First-principles data

Calculations on Y4AuC2Sb (P-6m2) with HSE06 hybrid DFT yield a calculated E_gap of 0.00 eV. With r2SCAN+rVV10, we obtain for Nb2Te6I (P21/c) an effective mass of holes at an angle of 2° to [101] of 0.72 m_0, an effective mass of holes at an angle of 4° to [10−1] of 3.5 m_0 and a hole effective mass along the b axis of 4.8 m_0. Calculations on holes in Bi2WO4(TeO3)2 (C2/c) with r2SCAN with spin–orbit coupling yield a maximum power factor divided by relaxation time at room temperature of 5.7 ×10¹⁰ W/(m K² s), a maximum power factor divided by relaxation time at 600 K of 11 ×10¹⁰ W/(m K² s) and a maximum power factor divided by relaxation time at 900 K of 13 ×10¹⁰ W/(m K² s). With r2SCAN+U, we obtain for CrSO4 (Cmcm) a formation enthalpy of -1.70 eV per atom. With HSEsol, we obtain for W3VS2Se4Te2 (P3m1) a calculated E_gap of 0.00 eV. With r2SCAN meta-GGA, we obtain for Y3CuZn3 (C2/m) a bulk resistivity times mean free path along the axis where the product is largest of 37.1 ×10⁻¹⁶ Ω m². Calculations on Al2WO6 (P42/mnm) with GW (G0W0@r2SCAN) yield a calculated direct band gap of 3.55 eV, a QP weight at the VBM of 0.76, a quasiparticle weight at the conduction band minimum of 0.80, a bandgap calculated with spin–orbit coupling (SOC) of 3.54 eV and a calculated spin-orbit-corrected direct band-gap energy of 3.54 eV. With r2SCAN+U+rVV10, we obtain for Rb2MnFeBr6 (C2/m) a formation enthalpy of -1.43 eV per atom. With r2SCAN meta-GGA, we obtain for the (0001) surface of GdFe4B (P6/mmm) (ending in 3 Fe over GdB2) a vacuum work function of 4.62 eV. With r2SCAN meta-GGA, we obtain for NaErGeO4 (Pnma) a Ge–O nearest-neighbor distance of 1.73 Å, an Er–O nearest-neighbor distance of 2.19 Å and a Na–O nearest-neighbor distance of 2.35 Å. With r2SCAN and r2SCAN+rVV10, we obtain for Al4(P2S6)3 (C2) (remark: signs depend on the cell's orientation) a linear electro-optic coefficient r63 of 0.03 pm/V and a linear electro-optic coefficient r52 of -0.03 pm/V. Calculations on WMoTe4 (P-6m2) (600 K) with r2SCAN+rVV10 yield a frequency at 50% cumulative lattice thermal conductivity for 100 nm grains of 59 cm^-1 and a frequency at 90% cumulative lattice thermal conductivity for 100 nm grains of 96 cm^-1. With r2SCAN meta-GGA, we obtain for Ga4P3As (P3m1) a formation enthalpy of -0.49 eV per atom. Calculations on MgZnGeO4 (P4122) with r2SCAN shifted to the HSE06 gap yield a direct absorption onset at α = 1 μm⁻¹ of 4.89 eV, a calculated onset–gap separation (E_onset − E_gap) of 0.73 eV, a direct absorption onset at α = 10 μm⁻¹ of 5.38 eV, a direct-transition absorption coefficient α(589 nm) of 0.00 per μm and a maximum theoretical PV efficiency for a 0.5-micrometer-thick absorber (direct absorption only) of 0.0 %. With r2SCAN meta-GGA, we obtain for K2NaAlO3 (Cmme) (600 K) a lattice thermal conductivity (κl) along [100] of 2.9 W m⁻¹ K⁻¹, a phonon thermal conductivity along b of 1.6 W m⁻¹ K⁻¹ and a κL along c of 1.6 W m⁻¹ K⁻¹. Calculations on C4H6N4O7 (P-1) with r2SCAN+rVV10 yield a calculated direct band gap of 2.11 eV.